Simulation summary

Crystal, Symmetry, System, Theory, Remark, Result
MgSe2O5, "Pbcn, No. 60", O_i center, r2SCAN with HSE06 band edges, further charges may be stable, unpaired electron count at charge 0 0.00; unpaired electron count at charge -1 1; unpaired electron count at charge -2 0.00
rock-salt BaTe, Fm-3m, K on Ba's site, r2SCAN+rVV10 with HSE06 band edges, further charges may be stable, unpaired electron count at charge 0 1; unpaired electron count at charge -1 0.00
CaGeO3 wollastonite, P-1, "La on Ca's site, site 2i at 0.26 0.43 0.71", r2SCAN with HSE06 band edges, -, unpaired electron count at charge +1 0.00; unpaired electron count at charge 0 1; unpaired electron count at charge -1 0.00
fluorite CaF2, -, La_Ca center, r2SCAN with HSE06 band edges, further charges may be stable, unpaired electron count at charge +1 0.00; unpaired electron count at charge 0 1
CrMnK3O8, "R3m, No. 160", "Ba_K center, site 3a at 0 0 0.19", r2SCAN with HSE06 band edges, "further charges may be stable; Its formation energy is below zero at every Fermi level, so either the crystal takes up this defect in bulk, or a competing phase that would limit it isn't listed", unpaired electron count at charge +1 0.00; unpaired electron count at charge 0 1
ZnTiF6, R-3, Nb on Ti's site, r2SCAN with HSE06 band edges, further charges may be stable, unpaired electron count at charge +1 0.00; unpaired electron count at charge 0 1
AlBeLa3S7, "P6_3, No. 173", "v_S center, site 6c at 0.11 0.59 0.28", r2SCAN with HSE06 band edges, further charges may be stable, unpaired electron count at charge +2 0.00; unpaired electron count at charge +1 1; unpaired electron count at charge 0 0.00
cuprite Cu2O, -, Li_i center, r2SCAN with HSE06 band edges, -, unpaired electron count at charge +1 0.00; unpaired electron count at charge 0 1